First-principles data

crystal	symmetry	functional	calculated blueshift of the absorption onset from the bandgap [eV]	absorption threshold for vertical transitions at α = 10 μm⁻¹ [eV]	α at 589 nm (direct transitions only) [per μm]	photovoltaic efficiency limit of a 0.5 μm film from direct optical transitions [%]
At2Br2Pt	Cmmm	r2SCAN+rVV10 shifted to the HSE06 gap	0.32	1.73	26	17.6
Ga2Te3	P21/c	r2SCAN+rVV10 shifted to the HSE06 gap	0.29	2.30	5.4	21.6
OPSbSr4	I4mm	r2SCAN+rVV10 shifted to the HSE06 gap	0.05	2.72	4.6	25.3
Cu2I4Te	I4/m	r2SCAN+rVV10 shifted to the HSE06 gap	0.18	2.36	0.14	17.7
AsI3	R-3	r2SCAN shifted to the HSE06 gap+SOC	0.16	2.70	0.00	9.1
C6H4Ag2AsNO6	P21	r2SCAN+rVV10 shifted to the HSE06 gap	0.46	3.65	0.15	10.5
TcPoF6	C2/m	r2SCAN+rVV10 shifted to the HSE06 gap	0.13	3.35	3.7	19.1
In2NaPaSe4	P2/m	r2SCAN+rVV10 shifted to the HSE06 gap	0.77	2.18	5.9	13.3
IrTe6Cl3	R-3c	r2SCAN shifted to the HSE06 gap+SOC	0.43	2.18	5.6	20.1
MgN2Sn	Pna21	r2SCAN shifted to the HSE06 gap	0.06	3.16	0.00	15.5
Ba3P4Sn2	P21/c	r2SCAN+rVV10 shifted to the HSE06 gap	0.38	2.08	11	24.0
Ba3UZr2O9	P-3m1	r2SCAN+U shifted to the HSE06 gap	0.05	5.77	1.9	22.8